Calculated properties

| Compound | Symmetry | Method | ħω_p [eV] | vF,rms [×10⁵ m/s] | ρλ [×10⁻¹⁶ Ω m²] | Minimum plasma energy ħω_p [eV] | Drude plasma energy (maximum over directions) [eV] | Electrical resistivity times electron mean free path (ρ·λ) for transport along the best axis [×10⁻¹⁶ Ω m²] |
|---|---|---|---|---|---|---|---|---|
| Hf4NiIr3 | I4/mmm | r2SCAN | 4.68 | 4.40 | 10.5 | 4.20 | 4.90 | 9.68 |
| Y4Mg3Rh2 | P2/m | r2SCAN | 3.12 | 3.52 | 19.0 | 2.82 | 3.48 | 16.7 |
| SrLaPd2P2 | P6_3/mmc | r2SCAN | 3.73 | 7.26 | 26.3 | 0.53 | 4.55 | 17.7 |
| InGa14Bi | Amm2 | r2SCAN | 6.10 | 8.62 | 12.3 | 5.86 | 6.45 | 11.0 |
| YPd4In3 | P4/mmm | r2SCAN | 5.98 | 7.90 | 11.1 | 5.90 | 6.02 | 11.0 |
| Ba2V2O5 | P4/mmm | r2SCAN+U | 0.80 | 1.09 | 99.6 | 0.53 | 0.91 | 78.6 |
| Mg3RhIn3 | C2/m | r2SCAN | 4.46 | 7.08 | 19.4 | 3.55 | 5.13 | 15.2 |
| PdPtSi | Pnma | r2SCAN | 3.39 | 5.83 | 26.6 | 2.69 | 3.71 | 21.3 |